Formula, Space group, Method, Remark, E_form [eV/atom]
ordered Pt3Si0.75Ge0.25, "P-42m, tetragonal", HSE06, -, -0.58
AgCsC2, "P42/mmc, tetragonal", r²SCAN, -, 0.31
W5Ti, "P-3m1, trigonal", HSE06, -, -0.05
LaP3O9·3H2O, "P-6, hexagonal", r²SCAN, -, -2.04
In6Cu2YLa, "Amm2, orthorhombic", r2SCAN+SOC, -, -0.42
Tl4TmBi3S8, R-3m, r2SCAN+rVV10, -, -0.81
Sn2Ta2O7, Fd-3m, MS2, -, -2.24
Al6TeO12, "R-3, rhombohedral", SOGGA11, doubtful: it includes the strain energy of another functional's geometry, -2.16